First-principles data

| Compound | Space group | System | Theory | Result |
|---|---|---|---|---|
| SrZrN2 | I-42d | - | r2SCAN meta-GGA | occupation n_4d per Zr atom 2.4; zirconium 4d band centre (filled states only, valence band top at zero) -2.07 eV; occupation n_2p per N atom 4.4; nitrogen 2p band centre (filled states only, valence band top at zero) -1.44 eV |
| tetragonal CoCu₃ | I4/mmm, No. 139 | - | r2SCAN meta-GGA | total magnetic moment per atom 0.45 μB/atom |
| tetragonal W₃Cr₂ | P4/mmm, No. 123 | (001)-oriented surface, film 7.6 angstroms in thickness | r2SCAN meta-GGA | E_vac − E_F 4.35 eV |
| hexagonal antiperovskite Ba₃SbN | - | neutral barium vacancy, Ba-rich conditions | r²SCAN+rVV10 | formation energy E_f 3.22 eV |
| monoclinic SiPN₃ | P2₁, No. 4 | (101̄)-oriented surface | r2SCAN meta-GGA | specific surface energy 1.40 J m⁻² |
| SrY₂O₄(100) (Pnma) deposited on InVO₄(010) (Cmcm) | - | - | r²SCAN+rVV10 with HSE06 band edges | valence band offset ΔE_v (positive if lower in the substrate) 1.08 eV; conduction band offset ΔE_c (positive if lower in the substrate) 1.74 eV |
| hexagonal NaPbAs | P6₃mc, No. 186 | - | r²SCAN+rVV10 | Pugh's ductility index (B/G) 1.84; longitudinal sound velocity v_L 2.72 km s⁻¹; transverse elastic wave velocity v_t 1.53 km s⁻¹; average elastic wave velocity v_m 1.70 km s⁻¹; T_D 167 K; theoretical minimum κ_L 0.35 W/(m·K) |
| tetragonal Ti₂Ag | I4/mmm, No. 139 | - | r2SCAN meta-GGA | basal-plane resistivity due to electron-phonon scattering at 300 K 26.31 μΩ cm; phonon contribution to the c-axis resistivity at 300 K 18.32 μΩ cm; electron-phonon mass enhancement parameter λ 0.312; 300 K electron mean free path 7.261 nm |
| triclinic C₂₆H₃₂N₂O₂ | P1, No. 1 | - | r²SCAN+rVV10 | calculated smallest valence-to-conduction band separation at the same k-point 2.50 eV |
| Zn3BeO4 | Pmn21 | interstitial H | DD-RSH-CAM | (1−/1+) defect level above the top of the valence band 4.54 eV; (1−/1+) defect level below the bottom of the conduction band 0.54 eV |
| monoclinic Ni₅GeO₄(BO₃)₂ | P2₁/c, No. 14 | - | r²SCAN+U | total magnetic moment per atom 0.00 μB/atom |
| Ba4Ga2O7 | P21/c | Mg on Ga's site, site 4e at 0.07 0.07 0.2 | r²SCAN with HSE06 band edges | emission bandwidth at 300 K for electron capture by a center of charge 0 0.70 eV |